Formula & Space group & System & Theory & Remark & ε(+1/0) − E_v [eV] & E_c − ε(+1/0) [eV] & ε(0/-1) − E_v [eV] & E_c − ε(0/-1) [eV] \\
\hline
CsDyS₄ & P4/nbm, #125 & substitutional Br on the S site & HSE06 hybrid DFT & 4f levels left out & 0.64 & 1.35 & 0.70 & 1.29 \\